Simulation summary

When Cu2GaAlTe4 (space group I-42m, No. 121) is calculated with r²SCAN and r²SCAN+rVV10, the electronic dielectric constant is 10.2, the lattice contribution to the permittivity ε_latt is 1.71, the index of refraction (n) is 3.19, the optical birefringence is 0.105, the R (below Eg) is 0.273 and the electronic part of the polarisability (αel) is 38.8 Å³ per formula unit.
When CaC2S2O6F6 (space group R-3, No. 148) is calculated with r²SCAN+rVV10, the averaged Ca self-IFC is 147 N/m, the averaged C self-IFC is 772 N/m, the averaged S self-IFC is 1260 N/m, the averaged O self-IFC is 389 N/m and the averaged F self-IFC is 281 N/m.
We ran PET-MAD-S 1.6 (machine-learned potential) on MgZrZn (space group P4/nmm, No. 129) (remark: doubtful: it relaxed to a cell whose proportions differ from the given one's by over 8%) and found that its frequency of the lowest Γ-point optical mode (negative values denote imaginary frequencies) is 82.32 cm^-1.
When Y2ScGaN4 (space group I-4m2, No. 119) is calculated with DFT (r2SCAN), the formation energy is -1.48 eV atom⁻¹.